First-principles data

compound  space group  method  result
In2O3Ti  No. 62  r²SCAN+U  volume of the unit cell 429.1 Å³; number of formula units Z 4
InMg4Ti  No. 38  r2SCAN  volume of the unit cell (Z = 2) 259.5 Å³
InHCl  I4/mmm  r²SCAN-L  volume of the unit cell 305.1 Å³; number of atoms in the cell 12; volume per atom 25.43 Å³
NiTa2O6  Pbcn  r²SCAN+U  volume of the unit cell 403.6 Å³; number of formula units Z 4; volume per atom 11.21 Å³